Calculated properties

Ca₂Au₄GaAl₃ (P4̄m2, No. 115)
functional: DFT-r2SCAN
wavelength of the dip in R(λ): 600 nm
R at the reflectance dip: 67 %

Li5Mn5O12 (C2/m)
functional: r2SCAN+U
me* along a: 1.8 m0
electron effective mass along b: 2.7 m0

C₃H₆AuIN₂S (P2₁/c, No. 14)
functional: r2SCAN+rVV10
elastic tensor component C11: 18.0 GPa
elastic tensor component C12: 9.1 GPa
elastic tensor component C13: 12.7 GPa
elastic tensor component C22: 25.3 GPa
elastic tensor component C23: 13.5 GPa
elastic tensor component C33: 21.1 GPa

Zr₃Te (Pm3̄m, No. 221)
functional: MACE-MPA-0 (machine-learned potential)
remark: doubtful: the cell is unstable against strain in DFT
C11: 122.2 GPa
C12: 139.9 GPa
C44: 58.45 GPa